Calculated properties

Formula, Symmetry, Method, Result
BaAgGa2Si, No. 44, r2SCAN, unscreened free-carrier plasma energy ħω_p 4.09 eV; lowest bare plasma energy over all polarisations 3.34 eV; energy of the lowest-lying plasmon 12.19 eV; solar absorptivity of the opaque material 44 %; visible light transmittance of a 10 nm film 19 %; spectral width of the hyperbolic regime 0.00 eV
La5NbN6, C2/m, r2SCAN, unscreened free-carrier plasma energy ħω_p 3.59 eV; lowest bare plasma energy over all polarisations 3.33 eV; energy of the lowest-lying plasmon 1.46 eV; width of the transparency window above the plasmon 0.24 eV; solar absorptivity of the opaque material 64 %; visible light transmittance of a 10 nm film 63 %
Ta5Ir4Au, No. 123, r2SCAN, unscreened free-carrier plasma energy ħω_p 6.39 eV; lowest bare plasma energy over all polarisations 5.18 eV; energy of the lowest-lying plasmon 14.74 eV; solar absorptivity of the opaque material 39 %; visible light transmittance of a 10 nm film 22 %; spectral width of the hyperbolic regime 0.00 eV
La2Rh4GaSi3, No. 115, r2SCAN, unscreened free-carrier plasma energy ħω_p 3.79 eV; lowest bare plasma energy over all polarisations 2.05 eV; energy of the lowest-lying plasmon 15.19 eV; LSPR quality factor −ε′/ε″ (λ = 633 nm) 0.14; solar absorptivity of the opaque material 42 %; visible light transmittance of a 10 nm film 34 %